Computed values

CuGePTe (R3m)
functional: r²SCAN
remark: without LO-TO splitting
highest phonon wavenumber at q = 0 (without LO–TO splitting): 348 cm⁻¹

Ba5ScTi4O15 (Cm)
functional: r²SCAN
per-atom electron population of the occupied Ba(5p) states: 5.9
EF-referenced center of mass of the occupied Ba 5p partial DOS: -10.07 eV
per-atom electron population of the occupied Sc(3d) states: 1.3
EF-referenced center of mass of the occupied Sc 3d partial DOS: -2.18 eV
per-atom electron population of the occupied Ti(3d) states: 2.0
EF-referenced center of mass of the occupied Ti 3d partial DOS: -2.75 eV